DFT results

| Crystal | Space group | Theory | Result |
|---|---|---|---|
| Y2CrZnC | P4/mmm | r2SCAN | interband ε2 (0.5 eV) 17; interband ε2 (0.75 eV) 26; interband ε2 (1 eV) 20; interband ε2 (1.25 eV) 16; interband ε2 (1.5 eV) 16; interband ε2 (2 eV) 16 |
| La2RuIn3 | P63/mmc | r2SCAN | interband ε2 (0.5 eV) 34; interband ε2 (0.75 eV) 45; interband ε2 (1 eV) 37; interband ε2 (1.25 eV) 27; interband ε2 (1.5 eV) 26; interband ε2 (2 eV) 27 |
| Zr8In2C3N3 | P-3m1 | r2SCAN | interband ε2 (3 eV) 11; interband ε2 (5 eV) 8.2 |
| La5AlSe4 | I4/m | r2SCAN+rVV10 | interband ε2 (0.5 eV) 35; interband ε2 (0.75 eV) 19; interband ε2 (1 eV) 21; interband ε2 (1.25 eV) 15; interband ε2 (1.5 eV) 8.9; interband ε2 (2 eV) 7.1 |
| SrNiSn3 | I4mm | r2SCAN | interband ε2 (0.5 eV) 62; interband ε2 (0.75 eV) 48; interband ε2 (1 eV) 28; interband ε2 (1.25 eV) 22; interband ε2 (1.5 eV) 29; interband ε2 (2 eV) 26 |
| La3Ag | P4/mmm | r2SCAN | interband ε2 (0.5 eV) 72; interband ε2 (0.75 eV) 56; interband ε2 (1 eV) 48; interband ε2 (1.25 eV) 37; interband ε2 (1.5 eV) 27; interband ε2 (2 eV) 18 |
| BiGeTe3 | P21/m | r2SCAN+rVV10 | interband ε2 (0.5 eV) 47; interband ε2 (0.75 eV) 21; interband ε2 (1 eV) 15; interband ε2 (1.25 eV) 9.8; interband ε2 (1.5 eV) 7.0; interband ε2 (2 eV) 23 |
| YSc2Zn6 | P6/mmm | r2SCAN | interband ε2 (3 eV) 7.2; interband ε2 (5 eV) 11 |
| Sr2Pd5Zn4 | Fmmm | r2SCAN | interband ε2 (0.5 eV) 60; interband ε2 (0.75 eV) 36; interband ε2 (1 eV) 28; interband ε2 (1.25 eV) 24; interband ε2 (1.5 eV) 19; interband ε2 (2 eV) 14 |
| Sc3Pd2Pt | P-3m1 | r2SCAN | interband ε2 (3 eV) 3.7; interband ε2 (5 eV) 15 |
| MgHfZr2 | P4/mmm | r2SCAN | interband ε2 (0.5 eV) 43; interband ε2 (0.75 eV) 39; interband ε2 (1 eV) 44; interband ε2 (1.25 eV) 36; interband ε2 (1.5 eV) 36; interband ε2 (2 eV) 22 |
| Y5Au2Sb | I4/mcm | r2SCAN | interband ε2 (0.5 eV) 47; interband ε2 (0.75 eV) 43; interband ε2 (1 eV) 36; interband ε2 (1.25 eV) 27; interband ε2 (1.5 eV) 19; interband ε2 (2 eV) 12 |
| Sr2Pt2Ga3Sn | Cm | r2SCAN | interband ε2 (0.5 eV) 50; interband ε2 (0.75 eV) 46; interband ε2 (1 eV) 28; interband ε2 (1.25 eV) 20; interband ε2 (1.5 eV) 22; interband ε2 (2 eV) 13 |
| YZrRhIr | P4mm | r2SCAN | interband ε2 (0.5 eV) 55; interband ε2 (0.75 eV) 31; interband ε2 (1 eV) 25; interband ε2 (1.25 eV) 21; interband ε2 (1.5 eV) 18; interband ε2 (2 eV) 13 |
| Y2Ni4AuGe3 | P-4m2 | r2SCAN | interband ε2 (0.5 eV) 69; interband ε2 (0.75 eV) 40; interband ε2 (1 eV) 24; interband ε2 (1.25 eV) 18; interband ε2 (1.5 eV) 15; interband ε2 (2 eV) 17 |
| Pd8TeSe2 | C2/m | r2SCAN | interband ε2 (0.5 eV) 57; interband ε2 (0.75 eV) 44; interband ε2 (1 eV) 37; interband ε2 (1.25 eV) 34; interband ε2 (1.5 eV) 25; interband ε2 (2 eV) 17 |
| TaMnRu2 | Fm-3m | r2SCAN | interband ε2 (0.5 eV) 54; interband ε2 (0.75 eV) 25; interband ε2 (1 eV) 24; interband ε2 (1.25 eV) 24; interband ε2 (1.5 eV) 29; interband ε2 (2 eV) 26 |
| LaMg2Ga2 | I4/mmm | r2SCAN | interband ε2 (3 eV) 13; interband ε2 (5 eV) 8.7 |
| Mg4Pd7Ga6 | Im-3m | r2SCAN | interband ε2 (3 eV) 9.3; interband ε2 (5 eV) 5.4 |
| Ni9InGa2 | P4/mmm | r2SCAN | interband ε2 (3 eV) 9.1; interband ε2 (5 eV) 7.3 |
| SrCu2Zn | Pmmn | r2SCAN | interband ε2 (0.5 eV) 44; interband ε2 (0.75 eV) 18; interband ε2 (1 eV) 11; interband ε2 (1.25 eV) 12; interband ε2 (1.5 eV) 15; interband ε2 (2 eV) 8.5 |
| α-LaC2 | - | r2SCAN | interband ε2 (3 eV) 2.2; interband ε2 (5 eV) 1.8 |
| Ca3ZnIn | Cmcm | r2SCAN | interband ε2 (0.5 eV) 69; interband ε2 (0.75 eV) 44; interband ε2 (1 eV) 30; interband ε2 (1.25 eV) 23; interband ε2 (1.5 eV) 15; interband ε2 (2 eV) 6.3 |
| Sn4As3Se | C2/m | r2SCAN+rVV10 | interband ε2 (0.5 eV) 72; interband ε2 (0.75 eV) 24; interband ε2 (1 eV) 6.8; interband ε2 (1.25 eV) 4.5; interband ε2 (1.5 eV) 12; interband ε2 (2 eV) 46 |